DFT results

According to PBEsol+DMFT, Co4Al3Ni (Immm) has a γ of 87.60 mJ/(mol K²).
At the PBEsol+DMFT level, NbO-type molybdenum mononitride (MoN) shows a γ of 2.204 mJ/(mol K²).
According to PBEsol+DMFT, TiPtAl5 (P4/mmm) has a γ of 9.856 mJ/(mol K²).
According to PBEsol+DMFT, TaPd2P2 (P-3m1) has a γ of 5.050 mJ/(mol K²).
According to PBEsol+DMFT, Ni3ZnC (Pm-3m) (+0.8% biaxial strain in the (001) plane) has a γ of 12.525 mJ/(mol K²).
According to PBEsol+DMFT, CaCoAuGe2 (F222) has a γ of 25.260 mJ/(mol K²).
At the PBEsol+DMFT level, MnFeS2 (P-4m2) shows a γ of 42.84 mJ/(mol K²).
At the PBEsol+DMFT level, InNiSb (F-43m) shows a γ of 2.988 mJ/(mol K²).
According to PBEsol+DMFT, La2Ni4ZnTl3 (P-4m2) has a γ of 24.69 mJ/(mol K²).
According to PBEsol+DMFT, Nb3WB4 (Cm) has a γ of 5.216 mJ/(mol K²).
At the PBEsol+DMFT level, a thin (010)-oriented layer of HfCo6Zn5 (about 12 Å thick ({110} on the underlying cubic axes), with Li for the outermost Zn) shows a γ of 117.90 mJ/(mol K²).
At the PBEsol+DMFT level, RhCu3 (Pmmm) (on the lattice of AuCu3) shows a γ of 14.404 mJ/(mol K²).
At the PBEsol+DMFT level, Lu3Ni2O6 (I4/mmm) shows a γ of 18.72 mJ/(mol K²).
At the PBEsol+DMFT level, the (010) surface of TiW2NbO8 (Cmm2) (6.9 Å film) shows a γ of 20.02 mJ/(mol K²).
At the PBEsol+DMFT level, Fe5Si7 (I4mm) (-1% biaxial strain in the (001) plane) shows a γ of 47.51 mJ/(mol K²).
According to PBEsol+DMFT, V6GeAs (Pm-3) has a γ of 25.608 mJ/(mol K²).